Computed values

GeS (space group P3m1)
functional: r²SCAN+rVV10
S_vib(50 K): 10.0 J/(mol K)
S_vib(100 K): 25.2 J/(mol K)
S_vib(200 K): 50.0 J/(mol K)
S_vib(298 K): 67.4 J/(mol K)
S_vib(600 K): 100.8 J/(mol K)
S_vib(1000 K): 125.8 J/(mol K)
measured: GeS (Pnma): standard entropy = 17 cal/(mol K) (298.15 K)

Sc6Ru5Al7 (space group P63/mcm)
functional: DFT-r2SCAN
energy above the hull (EAH): 0.0 meV/atom
cohesive energy per atom: 5.20 eV/atom
total density of states (TDOS) at E_F: 0.74 per eV per atom
band-structure Sommerfeld coefficient γ_band: 31.5 mJ/(mol K²)
volumetric mass density: 5.31 g cm⁻³

MgNi6Ga (space group P4/mmm), on the lattice of MgPt6Ga
functional: PBEsol+DMFT
γ: 135.68 mJ/(mol K²)

V₆WGe (space group Pm3̄)
functional: DFT-r2SCAN
energy above the hull (EAH): 37 meV/atom
cohesive energy per atom: 5.17 eV/atom
total density of states (TDOS) at E_F: 0.70 per eV per atom
band-structure Sommerfeld coefficient γ_band: 13.12 mJ/(mol K²)
volumetric mass density: 8.51 g cm⁻³
formation energy E_f calculated with spin–orbit coupling (SOC): -0.181 eV/atom

Pd₂Te (space group Pnma)
functional: r²SCAN+rVV10, harmonic
band-edge frequency ratio f_upper/f_lower of the first phononic bandgap calculated with r2SCAN (1 if no gap exists): 1
r2SCAN-calculated energy of zero-point motion: 21.7 meV/atom
r2SCAN vibrational entropy at 298 K: 127.8 J/(mol K)

Au₂Ga crystal
functional: DFT-r2SCAN
relative formation volume: -4.95 %
formation energy: -39.51 kJ/mol
energy relative to competing phases: 2.64 kJ/mol
Young's modulus: 87.000 GPa
inverse volume compressibility: 122.3 GPa
shear modulus: 31.5 GPa

Ba₄Fe₂S₄I₅ (space group I4/m)
functional: r²SCAN+rVV10
constant-volume heat capacity at 50 K: 188 J/(mol K)
constant-volume heat capacity at 100 K: 276 J/(mol K)
constant-volume heat capacity at 200 K: 336 J/(mol K)
constant-volume heat capacity at 298 K: 356 J/(mol K)
constant-volume heat capacity at 600 K: 369 J/(mol K)
constant-volume heat capacity at 1000 K: 372 J/(mol K)

Cu₂CrSe₄ (space group I4̄2m)
functional: r²SCAN+rVV10
S_vib(50 K): 34.3 J/(mol K)
S_vib(100 K): 88.9 J/(mol K)
S_vib(200 K): 178.5 J/(mol K)
S_vib(298 K): 240.1 J/(mol K)
S_vib(600 K): 357.7 J/(mol K)
S_vib(1000 K): 445.2 J/(mol K)

ZrVCN (space group Pmma)
functional: PBEsol+DMFT
γ: 3.852 mJ/(mol K²)

body-centered cubic Mo
functional: DFT-r2SCAN
heat capacity per unit mass at 300 K: 0.248 J g⁻¹ K⁻¹
C_el: 0.5 J/(mol K)

YPt₂In₇ (space group I4/mmm)
functional: DFT-r2SCAN
energy above the hull (EAH): 0.0 meV/atom
cohesive energy per atom: 3.81 eV/atom
total density of states (TDOS) at E_F: 0.30 per eV per atom
band-structure Sommerfeld coefficient γ_band: 7.0 mJ/(mol K²)
volumetric mass density: 9.32 g cm⁻³
formation energy E_f calculated with spin–orbit coupling (SOC): -0.579 eV/atom

Ba2InBi2 (space group Cmc21)
functional: r²SCAN+rVV10
energy above the hull (EAH): 70 meV/atom
cohesive energy per atom: 3.31 eV/atom
total density of states (TDOS) at E_F: 0.37 per eV per atom
band-structure Sommerfeld coefficient γ_band: 4.40 mJ/(mol K²)
volumetric mass density: 6.44 g cm⁻³
formation energy E_f calculated with spin–orbit coupling (SOC): -0.869 eV/atom

SrZnPF (space group P4/nmm)
functional: DFT-r2SCAN
constant-volume heat capacity at 50 K: 23.6 J/(mol K)
constant-volume heat capacity at 100 K: 56.0 J/(mol K)
constant-volume heat capacity at 200 K: 83.6 J/(mol K)
constant-volume heat capacity at 298 K: 92.0 J/(mol K)
constant-volume heat capacity at 600 K: 97.6 J/(mol K)
constant-volume heat capacity at 1000 K: 99.2 J/(mol K)

non-crystalline copper-boron-phosphorus (56 at.% Cu, 22 at.% B and 22 at.% P)
functional: DFT-r2SCAN
remark: a learned potential made the glass
total density of states (TDOS) at E_F: 0.25 per eV per atom
Sommerfeld parameter γ without mass enhancement: 0.72 ×10⁻⁴ k_B/K per atom

BaSrFe₂Rh₂P₄ (space group C222)
functional: PBEsol+DMFT
γ: 12.03 mJ/(mol K²)

CuCr2O4 (space group I41/amd)
functional: r²SCAN+U, quasi-harmonic to first order, at constant pressure, with the electrons' part, if any
C_p(300 K) from r2SCAN+U: 130.9 J/(mol K)
measured: heat capacity = 148.08 J/(mol K) (298 K)

La2Fe3Ge5 (space group C2/m)
functional: DFT-r2SCAN
energy above the hull (EAH): 79 meV/atom
cohesive energy per atom: 4.53 eV/atom
total density of states (TDOS) at E_F: 0.48 per eV per atom
band-structure Sommerfeld coefficient γ_band: 11.2 mJ/(mol K²)
volumetric mass density: 7.34 g cm⁻³

Rb₂AgCuBr₄Cl₂ (space group I4/mmm)
functional: r²SCAN+rVV10
energy above the hull (EAH): 17 meV/atom
cohesive energy per atom: 2.92 eV/atom
total density of states (TDOS) at E_F: 0.20 per eV per atom
band-structure Sommerfeld coefficient γ_band: 4.6 mJ/(mol K²)
volumetric mass density: 4.46 g cm⁻³

Ag2HgSnTe2S2 (space group C2)
functional: r²SCAN+rVV10
S_vib(50 K): 92.0 J/(mol K)
S_vib(100 K): 176.8 J/(mol K)
S_vib(200 K): 292.8 J/(mol K)
S_vib(298 K): 367.2 J/(mol K)
S_vib(600 K): 503.2 J/(mol K)
S_vib(1000 K): 604.0 J/(mol K)

Al(SO₄)F (space group C2/c)
functional: DFT-r2SCAN
S_vib(50 K): 4.2 J/(mol K)
S_vib(100 K): 18.9 J/(mol K)
S_vib(200 K): 58.1 J/(mol K)
S_vib(298 K): 95.9 J/(mol K)
S_vib(600 K): 186.9 J/(mol K)
S_vib(1000 K): 266.7 J/(mol K)

TiNiGe (space group Pnma)
functional: DFT-r2SCAN
energy above the hull (EAH): 48 meV/atom
cohesive energy per atom: 5.11 eV/atom
total density of states (TDOS) at E_F: 0.12 per eV per atom
band-structure Sommerfeld coefficient γ_band: 0.84 mJ/(mol K²)
volumetric mass density: 7.23 g cm⁻³
measured: density = 7.11 g/cm³ (NiTiSi type, 293 K, X-ray density, X-ray diffraction)

NaLuCu6O8 (space group Pm-3)
functional: harmonic phonons (r²SCAN+U, with PBEsol+U's Born charges)
r2SCAN+U top-to-bottom frequency ratio of the first phonon gap (1 if gapless): 1
zero-point energy (r2SCAN+U): 59.7 meV/atom
lattice vibrational entropy at 298 K from r²SCAN+U harmonic phonons: 326 J/(mol K)
harmonic lattice specific heat at T = 298 K at the r²SCAN+U level: 320 J/(mol K)

ZrTiSi, thin (001)-oriented layer, thickness: approx. 7 Å, indexing: ordered cell
functional: PBEsol+DMFT
γ: 9.033 mJ/(mol K²)

TbNiIn2 (space group Cmcm)
functional: DFT-r2SCAN
energy above the hull (EAH): 0.0 meV/atom
total density of states (TDOS) at E_F: 0.43 per eV per atom
band-structure Sommerfeld coefficient γ_band: 4.08 mJ/(mol K²)
volumetric mass density: 9.01 g cm⁻³